compound	space group	functional	bulk modulus [GPa]
YRh2Zn2	P4/mbm	r2SCAN	141
C₁₄H₈ClCuN₅O₄	Cc	r²SCAN+rVV10	17
CuRuO4	Pnc2	r2SCAN	191
Sc-Co-Al compound Sc₂Co₃Al	R3̄m	r2SCAN	122
strontium yttrium oxide (Sr₃Y₄O₉)	R32	r2SCAN	118
strontium thorium sulfide (Sr₂ThS₄)	I4̄2d	r²SCAN+rVV10	69
strontium tin phosphide (SrSn₂P₂)	P3̄m1	r²SCAN+rVV10	35
Sn₃AsTeS	P2₁/m	r²SCAN+rVV10	31